V4InC2S (P-6m2)
functional: r²SCAN
energy above hull: 64 meV/atom
cohesive energy: 5.57 eV/atom
states at Fermi level: 0.71 per eV per atom
unenhanced Sommerfeld coefficient: 13.44 mJ/(mol K²)
density: 6.37 g/cm³

trigonal CuZnP (P3m1, #156)
functional: r²SCAN
energy above hull: 66 meV/atom
cohesive energy: 3.06 eV/atom
states at Fermi level: 0.17 per eV per atom
unenhanced Sommerfeld coefficient: 1.20 mJ/(mol K²)
density: 5.72 g/cm³

orthorhombic Ag<sub>3</sub>GaAl (Cmcm, #63)
functional: r²SCAN
energy above hull: 81 meV/atom
cohesive energy: 2.98 eV/atom
states at Fermi level: 0.24 per eV per atom
unenhanced Sommerfeld coefficient: 2.85 mJ/(mol K²)
density: 8.29 g/cm³

monoclinic Y<sub>2</sub>Ir<sub>2</sub>Ga<sub>3</sub> (C2/m, #12)
functional: r²SCAN
energy above hull: 39 meV/atom
cohesive energy: 5.29 eV/atom
states at Fermi level: 0.44 per eV per atom
unenhanced Sommerfeld coefficient: 7.35 mJ/(mol K²)
density: 9.72 g/cm³
formation energy with spin-orbit coupling: -0.849 eV/atom

cubic BaZn<sub>3</sub>As<sub>3</sub> (Pm-3n, #223)
functional: r²SCAN
energy above hull: 58 meV/atom
cohesive energy: 2.76 eV/atom
states at Fermi level: 0.14 per eV per atom
unenhanced Sommerfeld coefficient: 2.31 mJ/(mol K²)
density: 5.56 g/cm³

triclinic CoPt<sub>4</sub>Cu<sub>5</sub> (P-1, #2)
functional: r²SCAN
energy above hull: 28 meV/atom
cohesive energy: 4.83 eV/atom
states at Fermi level: 0.53 per eV per atom
unenhanced Sommerfeld coefficient: 12.5 mJ/(mol K²)
density: 14.61 g/cm³
formation energy with spin-orbit coupling: -0.128 eV/atom

ZrIr5 (Cmmm)
functional: r²SCAN
energy above hull: 63 meV/atom
cohesive energy: 7.36 eV/atom
states at Fermi level: 0.87 per eV per atom
unenhanced Sommerfeld coefficient: 12.36 mJ/(mol K²)
density: 19.27 g/cm³
formation energy with spin-orbit coupling: -0.469 eV/atom

tetragonal Sc<sub>2</sub>Au<sub>2</sub>Zn (P4/mbm, #127)
functional: r²SCAN
energy above hull: 73 meV/atom
cohesive energy: 3.95 eV/atom
states at Fermi level: 0.80 per eV per atom
unenhanced Sommerfeld coefficient: 9.40 mJ/(mol K²)
density: 9.40 g/cm³
formation energy with spin-orbit coupling: -0.708 eV/atom

tetragonal TaNb<sub>2</sub>Rh (P4<sub>2</sub>/mmc, #131)
functional: r²SCAN
energy above hull: 0.0 meV/atom
cohesive energy: 6.90 eV/atom
states at Fermi level: 0.49 per eV per atom
unenhanced Sommerfeld coefficient: 4.64 mJ/(mol K²)
density: 11.45 g/cm³
formation energy with spin-orbit coupling: -0.336 eV/atom

monoclinic Y<sub>2</sub>Mg<sub>2</sub>Co (C2/c, #15)
functional: r²SCAN
energy above hull: 111 meV/atom
cohesive energy: 3.29 eV/atom
states at Fermi level: 0.65 per eV per atom
unenhanced Sommerfeld coefficient: 7.70 mJ/(mol K²)
density: 3.92 g/cm³

tetragonal Ta<sub>2</sub>Nb<sub>5</sub>V (I4/mmm, #139)
functional: r²SCAN
energy above hull: 49 meV/atom
cohesive energy: 6.57 eV/atom
states at Fermi level: 1.26 per eV per atom
unenhanced Sommerfeld coefficient: 23.68 mJ/(mol K²)
density: 10.33 g/cm³
formation energy with spin-orbit coupling: 0.019 eV/atom

tetragonal NiRuSn<sub>4</sub> (I4/mcm, #140)
functional: r²SCAN
energy above hull: 91 meV/atom
cohesive energy: 4.07 eV/atom
states at Fermi level: 0.41 per eV per atom
unenhanced Sommerfeld coefficient: 5.82 mJ/(mol K²)
density: 9.03 g/cm³
formation energy with spin-orbit coupling: -0.067 eV/atom

tetragonal Ni<sub>6</sub>Zn<sub>2</sub>N (P4/mmm, #123)
functional: r²SCAN
energy above hull: 39 meV/atom
cohesive energy: 4.10 eV/atom
states at Fermi level: 0.52 per eV per atom
unenhanced Sommerfeld coefficient: 11.07 mJ/(mol K²)
density: 8.62 g/cm³

Li13Cd3 (Amm2)
functional: r²SCAN
energy above hull: 12 meV/atom
cohesive energy: 1.60 eV/atom
states at Fermi level: 0.39 per eV per atom
unenhanced Sommerfeld coefficient: 14.6 mJ/(mol K²)
density: 2.34 g/cm³

tetragonal Ni<sub>4</sub>In<sub>2</sub>N (I4/mmm, #139)
functional: r²SCAN
energy above hull: 103 meV/atom
cohesive energy: 4.09 eV/atom
states at Fermi level: 0.71 per eV per atom
unenhanced Sommerfeld coefficient: 11.69 mJ/(mol K²)
density: 8.45 g/cm³

Ti2V (P21/m)
functional: r²SCAN
energy above hull: 55 meV/atom
cohesive energy: 4.63 eV/atom
states at Fermi level: 1.13 per eV per atom
unenhanced Sommerfeld coefficient: 7.98 mJ/(mol K²)
density: 4.95 g/cm³

monoclinic Ba<sub>4</sub>Pt<sub>2</sub>Ag<sub>5</sub> (P2/m, #10)
functional: r²SCAN
energy above hull: 84 meV/atom
cohesive energy: 3.48 eV/atom
states at Fermi level: 0.30 per eV per atom
unenhanced Sommerfeld coefficient: 7.8 mJ/(mol K²)
density: 7.59 g/cm³
formation energy with spin-orbit coupling: -0.383 eV/atom

tetragonal Sc<sub>5</sub>SnSe<sub>4</sub> (I4/m, #87)
functional: r²SCAN
energy above hull: 48 meV/atom
cohesive energy: 4.93 eV/atom
states at Fermi level: 0.48 per eV per atom
unenhanced Sommerfeld coefficient: 11.4 mJ/(mol K²)
density: 5.11 g/cm³
formation energy with spin-orbit coupling: -1.582 eV/atom

hexagonal Mg<sub>6</sub>ZnAl<sub>2</sub> (P-62m, #189)
functional: r²SCAN
energy above hull: 23 meV/atom
cohesive energy: 2.12 eV/atom
states at Fermi level: 0.45 per eV per atom
unenhanced Sommerfeld coefficient: 9.54 mJ/(mol K²)
density: 2.46 g/cm³

Ba2ScPd4Sn3 (P-4m2)
functional: r²SCAN
energy above hull: 84 meV/atom
cohesive energy: 4.20 eV/atom
states at Fermi level: 0.53 per eV per atom
unenhanced Sommerfeld coefficient: 12.4 mJ/(mol K²)
density: 7.51 g/cm³
formation energy with spin-orbit coupling: -0.767 eV/atom

trigonal CoRhIr (P3m1, #156)
functional: r²SCAN
energy above hull: 58 meV/atom
cohesive energy: 5.73 eV/atom
states at Fermi level: 1.19 per eV per atom
unenhanced Sommerfeld coefficient: 8.43 mJ/(mol K²)
density: 14.92 g/cm³
formation energy with spin-orbit coupling: 0.024 eV/atom

orthorhombic VCr<sub>2</sub>Ru<sub>5</sub> (Fmm2, #42)
functional: r²SCAN
energy above hull: 86 meV/atom
cohesive energy: 5.40 eV/atom
states at Fermi level: 0.92 per eV per atom
unenhanced Sommerfeld coefficient: 17.36 mJ/(mol K²)
density: 10.28 g/cm³

orthorhombic MgGa<sub>6</sub>Sn (Amm2, #38)
functional: r²SCAN
energy above hull: 148 meV/atom
cohesive energy: 2.66 eV/atom
states at Fermi level: 0.36 per eV per atom
unenhanced Sommerfeld coefficient: 6.88 mJ/(mol K²)
density: 6.01 g/cm³
formation energy with spin-orbit coupling: 0.089 eV/atom

cubic HfCoRuSn (F-43m, #216)
functional: r²SCAN
energy above hull: 69 meV/atom
cohesive energy: 5.63 eV/atom
states at Fermi level: 0.31 per eV per atom
unenhanced Sommerfeld coefficient: 2.92 mJ/(mol K²)
density: 11.89 g/cm³
formation energy with spin-orbit coupling: -0.468 eV/atom

orthorhombic Sr<sub>3</sub>Zn<sub>2</sub>Al<sub>9</sub> (Immm, #71)
functional: r²SCAN
energy above hull: 101 meV/atom
cohesive energy: 3.11 eV/atom
states at Fermi level: 0.34 per eV per atom
unenhanced Sommerfeld coefficient: 11.2 mJ/(mol K²)
density: 3.53 g/cm³

Ti2Pt3Al (Cmmm)
functional: r²SCAN
energy above hull: 41 meV/atom
cohesive energy: 6.00 eV/atom
states at Fermi level: 0.68 per eV per atom
unenhanced Sommerfeld coefficient: 9.60 mJ/(mol K²)
density: 12.97 g/cm³
cohesive energy with spin-orbit coupling: 5.72 eV/atom

rhombohedral Zn<sub>12</sub>InGa<sub>7</sub> (R-3m, #166)
functional: r²SCAN
energy above hull: 139 meV/atom
cohesive energy: 1.86 eV/atom
states at Fermi level: 0.31 per eV per atom
unenhanced Sommerfeld coefficient: 14.4 mJ/(mol K²)
density: 6.76 g/cm³

monoclinic Ca<sub>6</sub>Rh<sub>2</sub>N (P2<sub>1</sub>/c, #14)
functional: r²SCAN
energy above hull: 45 meV/atom
cohesive energy: 3.62 eV/atom
states at Fermi level: 0.40 per eV per atom
unenhanced Sommerfeld coefficient: 8.46 mJ/(mol K²)
density: 3.38 g/cm³

orthorhombic La<sub>2</sub>Ni<sub>2</sub>ZnGa<sub>3</sub> (Cmmm, #65)
functional: r²SCAN
energy above hull: 7 meV/atom
cohesive energy: 4.00 eV/atom
states at Fermi level: 0.68 per eV per atom
unenhanced Sommerfeld coefficient: 12.88 mJ/(mol K²)
density: 7.06 g/cm³

orthorhombic Ca<sub>4</sub>Al<sub>5</sub>Ge<sub>6</sub> (Cmc2<sub>1</sub>, #36)
functional: r²SCAN
energy above hull: 71 meV/atom
cohesive energy: 3.77 eV/atom
states at Fermi level: 0.20 per eV per atom
unenhanced Sommerfeld coefficient: 6.9 mJ/(mol K²)
density: 3.75 g/cm³

trigonal RbMnTc<sub>2</sub>O<sub>8</sub> (P-3, #147)
functional: r²SCAN
energy above hull: 108 meV/atom
cohesive energy: 5.00 eV/atom
states at Fermi level: 0.46 per eV per atom
unenhanced Sommerfeld coefficient: 13.0 mJ/(mol K²)
density: 3.75 g/cm³

BaSrIr2N2 (P-4m2)
functional: r²SCAN
energy above hull: 20 meV/atom
cohesive energy: 5.30 eV/atom
states at Fermi level: 0.30 per eV per atom
unenhanced Sommerfeld coefficient: 4.26 mJ/(mol K²)
density: 8.99 g/cm³
formation energy with spin-orbit coupling: -0.682 eV/atom